C10H10Br2Cu2N2 (P-1) | r2SCAN+rVV10 | E_form: -0.10 eV/atom
AgNaO2 (Pmmm, no. 47) | MGGAC | directionally averaged hole effective mass (harmonic mean): 1.865 m0
GaPd6Sb2 (P-62m, no. 189) | r2SCAN | unsigned quadrupole coupling constant (QCC) of Sb: 186 MHz | highest Sb NQR frequency: 55.7 MHz
SrSbO2Te (Cmcm, no. 63) | r2SCAN | tellurium 5s occupation number per atom: 1.9 | band center ε_5s − E_VBM of occupied Te states: -10.19 eV | tellurium 5p occupation number per atom: 4.6 | band center ε_5p − E_VBM of occupied Te states: -1.50 eV
C8H9BCuF6N4 (P4/nbm, no. 125) | r2SCAN+rVV10 | electric field gradient V_zz at Cu: -15.7 ×10²¹ V/m² | EFG asymmetry (Cu): 0.00 | unsigned quadrupole coupling constant (QCC) of Cu: 83.6 MHz | highest Cu NQR frequency: 41.8 MHz | electric field gradient V_zz at B: 0.022 ×10²¹ V/m² | EFG asymmetry (B): 0.00
HfIr2 (I41/amd) | r2SCAN | E_form: -0.92 eV/atom
stack of two LaI2 monolayers | r2SCAN+rVV10 (remark: this method failed a lab check: normal stiffness) | normal stiffness K_n: 38.7 GPa/nm
(013) Yb8Si11 surface (Imm2, no. 44), outermost layer Si, subsurface Yb and Si | r2SCAN | workfunction: 3.86 eV
MoMgSr2O6 (I4/m, no. 87), Mg antisite on the Sr site (Mg_Sr), in the growth that favours it most | r2SCAN with HSE06 band edges | formation energy at the VBM for charge state 0: 2.18 eV
MnZnCsCl5 (C2/c, no. 15) | r2SCAN+U+rVV10 | energy above hull (E_hull): 43 meV per atom | density ρ: 3.21 g/cm3
GaLuCl6 (C2, no. 5) | rev-vdW-DF2 | E_form: -1.79 eV/atom
AgTmSe2 (P2_12_12_1, no. 19), F replacing Se (F_Se), site 4a at 0.23 0.58 0.73, in the growth that favours it most | r2SCAN with HSE06 band edges | formation energy at the VBM for charge state +1: 0.79 eV | formation energy at the VBM for charge state 0: 2.65 eV | formation energy at the VBM for charge state -1: 3.92 eV